When Mg2SnSiN4 in I-4 is calculated with r²SCAN, the total energy with respect to the I-42m-ordered phase is -24.94 meV per atom.